Calculated properties

Task: estimate the r²SCAN + SOC result for holes in Ag2GeP2 (space group I-42d) (remark: The undoped crystal's own electrons and holes change the coefficient by 10 μV/K or more up to 10¹⁹ per cm³ at 300 K, up to 10¹⁹ at 600 K and up to 10²⁰ at 900 K, and the second set's often at heavier doping and lower temperature too. Those values, of which some even have their sign reversed, hang on the overlap, and on giving electrons and holes the same relaxation time. r2SCAN can close a real gap. HSE06 gives these bands a gap of 0.19 eV).
Answer: Seebeck coefficient (1e+18 cm⁻³ doping, 300 K) 6 μV K⁻¹, Seebeck coefficient (1e+19 cm⁻³ doping, 300 K) 60 μV K⁻¹ and Seebeck coefficient (1e+20 cm⁻³ doping, 300 K) 35 μV K⁻¹

Q: What does HSE06 + SOC give for holes in dipotassium tetrachloroplatinate (K₂PtCl₄) (space group P4/mmm)?
A: The Seebeck coefficient (1e+18 cm⁻³ doping, 300 K) is 725 μV K⁻¹, the Seebeck coefficient (1e+19 cm⁻³ doping, 300 K) is 527 μV K⁻¹, the Seebeck coefficient (1e+20 cm⁻³ doping, 300 K) is 328 μV K⁻¹ and the Seebeck coefficient (1e+21 cm⁻³ doping, 300 K) is 126 μV K⁻¹.

Q: What does r²SCAN + SOC give for mobile electrons in MgPd$_2$PtO$_6$ (space group Cmmm, no. 65) (remark: The undoped crystal's own electrons and holes change the coefficient by 10 μV/K or more up to 10²⁰ per cm³ at 300 K, up to 10²¹ at 600 K and up to 10²¹ at 900 K, and the second set's often at heavier doping and lower temperature too. Those values, of which some even have their sign reversed, hang on the gap, and on giving electrons and holes the same relaxation time. r2SCAN usually makes a gap too narrow. HSE06 gives these bands a gap of 0.32 eV)?
A: The Seebeck coefficient (1e+18 cm⁻³ doping, 300 K) is 102 μV K⁻¹, the Seebeck coefficient (1e+19 cm⁻³ doping, 300 K) is 90 μV K⁻¹, the Seebeck coefficient (1e+20 cm⁻³ doping, 300 K) is -36 μV K⁻¹ and the Seebeck coefficient (1e+21 cm⁻³ doping, 300 K) is -91 μV K⁻¹.

Q: What does HSE06 + SOC give for p-type carriers in SnTa$_3$S$_6$ (space group P6$_3$/mcm, no. 193)?
A: The Seebeck coefficient (1e+18 cm⁻³ doping, 300 K) is 10 μV K⁻¹, the Seebeck coefficient (1e+19 cm⁻³ doping, 300 K) is 10 μV K⁻¹, the Seebeck coefficient (1e+20 cm⁻³ doping, 300 K) is 10 μV K⁻¹ and the Seebeck coefficient (1e+21 cm⁻³ doping, 300 K) is 8 μV K⁻¹.

Task: estimate the r²SCAN + SOC result for holes in HfSiSe (space group P4/nmm) (remark: The undoped crystal's own electrons and holes change the coefficient by 10 μV/K or more up to 10²¹ per cm³ at 300 K, up to 10²¹ at 600 K and up to 10²¹ at 900 K, and the second set's often at heavier doping and lower temperature too. Those values, of which some even have their sign reversed, hang on the overlap, and on giving electrons and holes the same relaxation time. r2SCAN can close a real gap. HSE06 gives these bands no gap).
Answer: Seebeck coefficient (1e+18 cm⁻³ doping, 300 K) -4 μV K⁻¹ and Seebeck coefficient (1e+19 cm⁻³ doping, 300 K) -4 μV K⁻¹

Q: What does r²SCAN + SOC give for p-type carriers in LaTeF (space group P6$_3$/mmc, no. 194) (remark: The undoped crystal's own electrons and holes change the coefficient by 10 μV/K or more up to 10¹⁸ per cm³ at 900 K, and the second set's often at heavier doping and lower temperature too. Those values hang on the gap, and on giving electrons and holes the same relaxation time. r2SCAN usually makes a gap too narrow. HSE06 gives these bands a gap of 1.36 eV)?
A: The Seebeck coefficient (1e+18 cm⁻³ doping, 300 K) is 399 μV K⁻¹, the Seebeck coefficient (1e+19 cm⁻³ doping, 300 K) is 210 μV K⁻¹, the Seebeck coefficient (1e+20 cm⁻³ doping, 300 K) is 77 μV K⁻¹ and the Seebeck coefficient (1e+21 cm⁻³ doping, 300 K) is 39 μV K⁻¹.

Task: estimate the r²SCAN + SOC result for mobile electrons in CsBrO$_3$ (cesium bromate) (space group R3m, no. 160).
Answer: Seebeck coefficient (1e+18 cm⁻³ doping, 300 K) -498 μV K⁻¹, Seebeck coefficient (1e+19 cm⁻³ doping, 300 K) -302 μV K⁻¹, Seebeck coefficient (1e+20 cm⁻³ doping, 300 K) -132 μV K⁻¹ and Seebeck coefficient (1e+21 cm⁻³ doping, 300 K) -56 μV K⁻¹

Q: What does r²SCAN + SOC give for mobile electrons in Sr$_3$Hf$_2$TiO$_9$ (space group P-3m1, no. 164)?
A: The Seebeck coefficient (1e+18 cm⁻³ doping, 300 K) is -591 μV K⁻¹, the Seebeck coefficient (1e+19 cm⁻³ doping, 300 K) is -395 μV K⁻¹, the Seebeck coefficient (1e+20 cm⁻³ doping, 300 K) is -212 μV K⁻¹ and the Seebeck coefficient (1e+21 cm⁻³ doping, 300 K) is -89 μV K⁻¹.

Task: estimate the r²SCAN + SOC result for mobile electrons in SrGaAs (space group Pnma, no. 62) (remark: The undoped crystal's own electrons and holes change the coefficient by 10 μV/K or more up to 10²⁰ per cm³ at 300 K, up to 10²⁰ at 600 K and up to 10²⁰ at 900 K, and the second set's often at heavier doping and lower temperature too. Those values, of which some even have their sign reversed, hang on the overlap, and on giving electrons and holes the same relaxation time. r2SCAN can close a real gap. HSE06 gives these bands no gap).
Answer: Seebeck coefficient (1e+18 cm⁻³ doping, 300 K) 36 μV K⁻¹, Seebeck coefficient (1e+19 cm⁻³ doping, 300 K) 33 μV K⁻¹, Seebeck coefficient (1e+20 cm⁻³ doping, 300 K) -42 μV K⁻¹ and Seebeck coefficient (1e+21 cm⁻³ doping, 300 K) -35 μV K⁻¹

Task: estimate the HSE06 + SOC result for p-type carriers in β-lithium metatitanate (space group C2/c, no. 15).
Answer: Seebeck coefficient (1e+18 cm⁻³ doping, 300 K) 702 μV K⁻¹, Seebeck coefficient (1e+19 cm⁻³ doping, 300 K) 504 μV K⁻¹, Seebeck coefficient (1e+20 cm⁻³ doping, 300 K) 307 μV K⁻¹ and Seebeck coefficient (1e+21 cm⁻³ doping, 300 K) 127 μV K⁻¹

Task: estimate the HSE06 + SOC result for p-type carriers in calcium-ferrite-type CaGa$_2$O$_4$ (space group Pnma, no. 62).
Answer: Seebeck coefficient (1e+18 cm⁻³ doping, 300 K) 756 μV K⁻¹, Seebeck coefficient (1e+19 cm⁻³ doping, 300 K) 558 μV K⁻¹, Seebeck coefficient (1e+20 cm⁻³ doping, 300 K) 359 μV K⁻¹ and Seebeck coefficient (1e+21 cm⁻³ doping, 300 K) 161 μV K⁻¹

Q: What does HSE06 + SOC give for mobile electrons in BiP$_5$ (space group P2$_1$/m, no. 11)?
A: The Seebeck coefficient (1e+18 cm⁻³ doping, 300 K) is -22 μV K⁻¹, the Seebeck coefficient (1e+19 cm⁻³ doping, 300 K) is -30 μV K⁻¹, the Seebeck coefficient (1e+20 cm⁻³ doping, 300 K) is -66 μV K⁻¹ and the Seebeck coefficient (1e+21 cm⁻³ doping, 300 K) is -33 μV K⁻¹.

Q: What does r²SCAN + SOC give for p-type carriers in HgGeS (space group P3m1, no. 156) (remark: The undoped crystal's own electrons and holes change the coefficient by 10 μV/K or more up to 10¹⁸ per cm³ at 600 K and up to 10¹⁹ at 900 K, and the second set's often at heavier doping and lower temperature too. Those values hang on the gap, and on giving electrons and holes the same relaxation time. r2SCAN usually makes a gap too narrow. HSE06 gives these bands a gap of 0.94 eV)?
A: The Seebeck coefficient (1e+18 cm⁻³ doping, 300 K) is 576 μV K⁻¹, the Seebeck coefficient (1e+19 cm⁻³ doping, 300 K) is 378 μV K⁻¹, the Seebeck coefficient (1e+20 cm⁻³ doping, 300 K) is 182 μV K⁻¹ and the Seebeck coefficient (1e+21 cm⁻³ doping, 300 K) is 56 μV K⁻¹.

Task: estimate the HSE06 + SOC result for mobile electrons in cubic zirconium vanadate (space group Pa-3, no. 205).
Answer: Seebeck coefficient (1e+18 cm⁻³ doping, 300 K) -570 μV K⁻¹, Seebeck coefficient (1e+19 cm⁻³ doping, 300 K) -372 μV K⁻¹, Seebeck coefficient (1e+20 cm⁻³ doping, 300 K) -186 μV K⁻¹ and Seebeck coefficient (1e+21 cm⁻³ doping, 300 K) -58 μV K⁻¹

Q: What does r²SCAN + SOC give for p-type carriers in Hf$_2$Pt$_2$AlSb (space group I-42d, no. 122) (remark: The undoped crystal's own electrons and holes change the coefficient by 10 μV/K or more up to 10¹⁸ per cm³ at 900 K, and the second set's often at heavier doping and lower temperature too. Those values hang on the gap, and on giving electrons and holes the same relaxation time. HSE06 gives these bands a gap of 1.24 eV)?
A: The Seebeck coefficient (1e+18 cm⁻³ doping, 300 K) is 583 μV K⁻¹, the Seebeck coefficient (1e+19 cm⁻³ doping, 300 K) is 385 μV K⁻¹, the Seebeck coefficient (1e+20 cm⁻³ doping, 300 K) is 195 μV K⁻¹ and the Seebeck coefficient (1e+21 cm⁻³ doping, 300 K) is 56 μV K⁻¹.

Task: estimate the HSE06 + SOC result for holes in Ge3Te2Se (space group Pmmn).
Answer: Seebeck coefficient (1e+18 cm⁻³ doping, 300 K) 377 μV K⁻¹, Seebeck coefficient (1e+19 cm⁻³ doping, 300 K) 191 μV K⁻¹, Seebeck coefficient (1e+20 cm⁻³ doping, 300 K) 71 μV K⁻¹ and Seebeck coefficient (1e+21 cm⁻³ doping, 300 K) 37 μV K⁻¹